Calculated properties

| Compound | Symmetry | Method | Result |
|---|---|---|---|
| Ca2Cr2O7 | P-1 | r2SCAN+U | root-mean-square displacement of oxygen atoms along a at 298 K 0.099 Å; O rms displacement from equilibrium along b, ⟨u_b²⟩^(1/2), at 298 K 0.107 Å; u_rms of O along c at 298 K 0.107 Å |
| stannite Cu2BeSnS4 | - | r2SCAN meta-GGA | u_rms of Cu along c at 298 K 0.117 Å; root-mean-square displacement of copper perpendicular to the c axis at 298 K 0.120 Å; u_rms of Be along c at 298 K 0.100 Å; root-mean-square displacement of beryllium perpendicular to the c axis at 298 K 0.099 Å; u_rms of Sn along c at 298 K 0.092 Å; root-mean-square displacement of tin perpendicular to the c axis at 298 K 0.087 Å |
| Sr3ZnNiO6 | R-3c | r2SCAN+U | u_rms of O along c at 298 K 0.079 Å; root-mean-square displacement of oxygen perpendicular to the c axis at 298 K 0.080 Å |
| La2Cu2O5 | P42/m | r2SCAN meta-GGA | u_rms of La along c at 298 K 0.071 Å; root-mean-square displacement of lanthanum perpendicular to the c axis at 298 K 0.071 Å; u_rms of Cu along c at 298 K 0.067 Å; root-mean-square displacement of copper perpendicular to the c axis at 298 K 0.076 Å; u_rms of O along c at 298 K 0.076 Å; root-mean-square displacement of oxygen perpendicular to the c axis at 298 K 0.087 Å |
| CoFeAlO4 | P4122 | r2SCAN+U | u_rms of Co along c at 298 K 0.067 Å; root-mean-square displacement of cobalt perpendicular to the c axis at 298 K 0.066 Å; u_rms of Fe along c at 298 K 0.065 Å; root-mean-square displacement of iron perpendicular to the c axis at 298 K 0.064 Å; u_rms of Al along c at 298 K 0.061 Å; root-mean-square displacement of aluminum perpendicular to the c axis at 298 K 0.061 Å |
| CoGaCrO4 | P4122 | r2SCAN+U | u_rms of O along c at 298 K 0.067 Å; root-mean-square displacement of oxygen perpendicular to the c axis at 298 K 0.067 Å |
| BaLa2WO7 | P21/c | r2SCAN meta-GGA | root-mean-square displacement of barium atoms along a at 298 K 0.086 Å; Ba rms displacement from equilibrium along b, ⟨u_b²⟩^(1/2), at 298 K 0.095 Å; u_rms of Ba along c at 298 K 0.085 Å; root-mean-square displacement of lanthanum atoms along a at 298 K 0.076 Å; La rms displacement from equilibrium along b, ⟨u_b²⟩^(1/2), at 298 K 0.071 Å; u_rms of La along c at 298 K 0.071 Å |
| Zr5CuSn3 | P63/mcm | r2SCAN meta-GGA | u_rms of Zr along c at 298 K 0.080 Å; root-mean-square displacement of zirconium perpendicular to the c axis at 298 K 0.080 Å; u_rms of Cu along c at 298 K 0.161 Å; root-mean-square displacement of copper perpendicular to the c axis at 298 K 0.105 Å; u_rms of Sn along c at 298 K 0.083 Å; root-mean-square displacement of tin perpendicular to the c axis at 298 K 0.075 Å |
| La2BiInO7 | Imma | r2SCAN meta-GGA | root-mean-square displacement of indium atoms along a at 298 K 0.065 Å; In rms displacement from equilibrium along b, ⟨u_b²⟩^(1/2), at 298 K 0.064 Å; u_rms of In along c at 298 K 0.064 Å; root-mean-square displacement of oxygen atoms along a at 298 K 0.083 Å; O rms displacement from equilibrium along b, ⟨u_b²⟩^(1/2), at 298 K 0.084 Å; u_rms of O along c at 298 K 0.083 Å |
| Cs2Hg3Se4 | Ibam | r2SCAN+rVV10 | root-mean-square displacement of cesium atoms along a at 298 K 0.183 Å; Cs rms displacement from equilibrium along b, ⟨u_b²⟩^(1/2), at 298 K 0.148 Å; u_rms of Cs along c at 298 K 0.175 Å; root-mean-square displacement of mercury atoms along a at 298 K 0.155 Å; Hg rms displacement from equilibrium along b, ⟨u_b²⟩^(1/2), at 298 K 0.205 Å; u_rms of Hg along c at 298 K 0.162 Å |
| Na2CaP4O12 | P4/nbm | r2SCAN meta-GGA | u_rms of Na along c at 298 K 0.126 Å; root-mean-square displacement of sodium perpendicular to the c axis at 298 K 0.138 Å; u_rms of Ca along c at 298 K 0.091 Å; root-mean-square displacement of calcium perpendicular to the c axis at 298 K 0.082 Å; u_rms of P along c at 298 K 0.076 Å; root-mean-square displacement of phosphorus perpendicular to the c axis at 298 K 0.073 Å |
| LiSrAs | Pnma | r2SCAN meta-GGA | root-mean-square displacement of lithium atoms along a at 298 K 0.157 Å; Li rms displacement from equilibrium along b, ⟨u_b²⟩^(1/2), at 298 K 0.121 Å; u_rms of Li along c at 298 K 0.131 Å; root-mean-square displacement of strontium atoms along a at 298 K 0.097 Å; Sr rms displacement from equilibrium along b, ⟨u_b²⟩^(1/2), at 298 K 0.100 Å; u_rms of Sr along c at 298 K 0.113 Å |
| CaZn2(O2)(PO4)2 | C2/c | r2SCAN meta-GGA | root-mean-square displacement of calcium atoms along a at 298 K 0.112 Å; Ca rms displacement from equilibrium along b, ⟨u_b²⟩^(1/2), at 298 K 0.107 Å; u_rms of Ca along c at 298 K 0.095 Å; root-mean-square displacement of zinc atoms along a at 298 K 0.113 Å; Zn rms displacement from equilibrium along b, ⟨u_b²⟩^(1/2), at 298 K 0.110 Å; u_rms of Zn along c at 298 K 0.093 Å |
| Mn2P2O7 | P21/c | r2SCAN+U | root-mean-square displacement of oxygen atoms along a at 298 K 0.105 Å; O rms displacement from equilibrium along b, ⟨u_b²⟩^(1/2), at 298 K 0.108 Å; u_rms of O along c at 298 K 0.108 Å |
| Ca2YMoO6 | P21/c | r2SCAN+U | root-mean-square displacement of calcium atoms along a at 298 K 0.088 Å; Ca rms displacement from equilibrium along b, ⟨u_b²⟩^(1/2), at 298 K 0.082 Å; u_rms of Ca along c at 298 K 0.097 Å; root-mean-square displacement of yttrium atoms along a at 298 K 0.067 Å; Y rms displacement from equilibrium along b, ⟨u_b²⟩^(1/2), at 298 K 0.067 Å; u_rms of Y along c at 298 K 0.066 Å |
| MnIn2AlS6 | C2/c | r2SCAN meta-GGA | root-mean-square displacement of manganese atoms along a at 298 K 0.106 Å; Mn rms displacement from equilibrium along b, ⟨u_b²⟩^(1/2), at 298 K 0.085 Å; u_rms of Mn along c at 298 K 0.103 Å; root-mean-square displacement of indium atoms along a at 298 K 0.107 Å; In rms displacement from equilibrium along b, ⟨u_b²⟩^(1/2), at 298 K 0.103 Å; u_rms of In along c at 298 K 0.101 Å |
| Mg2Co3O8 | P-1 | r2SCAN+U | root-mean-square displacement of magnesium atoms along a at 298 K 0.078 Å; Mg rms displacement from equilibrium along b, ⟨u_b²⟩^(1/2), at 298 K 0.075 Å; u_rms of Mg along c at 298 K 0.074 Å; root-mean-square displacement of cobalt atoms along a at 298 K 0.053 Å; Co rms displacement from equilibrium along b, ⟨u_b²⟩^(1/2), at 298 K 0.055 Å; u_rms of Co along c at 298 K 0.058 Å |
| Sr6Cr9O2S22 | R-3 | r2SCAN meta-GGA | u_rms of S along c at 298 K 0.119 Å; root-mean-square displacement of sulfur perpendicular to the c axis at 298 K 0.109 Å |
| LaCr3(BO3)4 | R32 | r2SCAN+U | u_rms of O along c at 298 K 0.090 Å; root-mean-square displacement of oxygen perpendicular to the c axis at 298 K 0.076 Å |
| Ba3CuPtO6 | C2/c | r2SCAN meta-GGA | root-mean-square displacement of platinum atoms along a at 298 K 0.059 Å; Pt rms displacement from equilibrium along b, ⟨u_b²⟩^(1/2), at 298 K 0.063 Å; u_rms of Pt along c at 298 K 0.058 Å; root-mean-square displacement of oxygen atoms along a at 298 K 0.086 Å; O rms displacement from equilibrium along b, ⟨u_b²⟩^(1/2), at 298 K 0.094 Å; u_rms of O along c at 298 K 0.084 Å |
| CrPSe3S | C2/m | r2SCAN+rVV10 | root-mean-square displacement of chromium atoms along a at 298 K 0.083 Å; Cr rms displacement from equilibrium along b, ⟨u_b²⟩^(1/2), at 298 K 0.092 Å; u_rms of Cr along c at 298 K 0.115 Å; root-mean-square displacement of phosphorus atoms along a at 298 K 0.082 Å; P rms displacement from equilibrium along b, ⟨u_b²⟩^(1/2), at 298 K 0.100 Å; u_rms of P along c at 298 K 0.114 Å |
| Ag2MgF8 | P21/c | r2SCAN meta-GGA | root-mean-square displacement of silver atoms along a at 298 K 0.100 Å; Ag rms displacement from equilibrium along b, ⟨u_b²⟩^(1/2), at 298 K 0.111 Å; u_rms of Ag along c at 298 K 0.097 Å; root-mean-square displacement of magnesium atoms along a at 298 K 0.098 Å; Mg rms displacement from equilibrium along b, ⟨u_b²⟩^(1/2), at 298 K 0.123 Å; u_rms of Mg along c at 298 K 0.095 Å |
| delafossite AgScO2 | R-3m | r2SCAN meta-GGA | u_rms of Ag along c at 298 K 0.071 Å; root-mean-square displacement of silver perpendicular to the c axis at 298 K 0.126 Å; u_rms of Sc along c at 298 K 0.090 Å; root-mean-square displacement of scandium perpendicular to the c axis at 298 K 0.066 Å; u_rms of O along c at 298 K 0.076 Å; root-mean-square displacement of oxygen perpendicular to the c axis at 298 K 0.080 Å |
| Zn2BeO3 | Imm2 | r2SCAN meta-GGA | root-mean-square displacement of oxygen atoms along a at 298 K 0.077 Å; O rms displacement from equilibrium along b, ⟨u_b²⟩^(1/2), at 298 K 0.072 Å; u_rms of O along c at 298 K 0.074 Å |